First-principles data

When the Au-Ga-Sn compound Au₆GaSn₂ (C2/m, no. 12) is calculated with r²SCAN, the N(EF) with SOC is 0.29 per eV per atom.